DFT results

SrPtCuZn (R3m)
functional: BEEF-vdW
volume of the conventional unit cell (hexagonal axes): 268.8 Å³
number of atoms in the cell: 12

Cs₄Na₃CaAu₈ (Pm)
functional: r2SCAN
volume of the conventional unit cell: 520.5 Å³
number of formula units Z: 1
volume per atom: 32.53 Å³

18R-zinc sulfide
functional: PBEsol
volume of the conventional unit cell (hexagonal axes, Z = 18): 691.7 Å³

NbTeBr₃ (P2/c)
functional: r2SCAN+D4
volume of the conventional unit cell (Z = 4): 611.2 Å³

Ti2TaC3 (Immm)
functional: LDA
volume of the conventional unit cell (Z = 2): 121.4 Å³
volume per atom: 10.12 Å³

Li₂TaO₃ (C2/m)
functional: SevenNet-0 (machine-learned potential)
volume of the conventional unit cell (24 atoms): 235.5 Å³

MgGeAs2 (I-42d)
functional: r2SCAN
volume of the conventional unit cell: 395.5 Å³
number of atoms in the cell: 16

ScGe2TaO6 (Amm2)
functional: r2SCAN
volume of the conventional unit cell: 267.6 Å³
number of atoms in the cell: 20
volume per atom: 13.38 Å³

Tl₃CePu₂Te₆ (C2/m)
functional: r2SCAN+rVV10
volume of the conventional unit cell (24 atoms): 862.1 Å³
volume per atom: 35.92 Å³

CsCaAlTe₃ (Cmcm)
functional: r2SCAN+rVV10
volume of the conventional unit cell (Z = 4): 895.4 Å³

GaSb3(PO4)6 (R3)
functional: r2SCAN
volume of the conventional unit cell (hexagonal axes): 1320 Å³
number of atoms in the cell: 102
volume per atom: 12.94 Å³

Au₃Al₂GaSe₆ (C2/m)
functional: PBEsol
volume of the conventional unit cell (24 atoms): 547.5 Å³